DFT results

Formula & Space group & Theory & Result \\
\hline
LiFeSnO4 & I-4m2, No. 119 & rigid-ion Morse (force field) & unit-cell volume 148.3 Å³; number of formula units Z 2 \\
CoPd3Cu2Sn6 & P-3m1, No. 164 & DFT-PBEsol & unit-cell volume 224.1 Å³; number of atoms in the cell 12 \\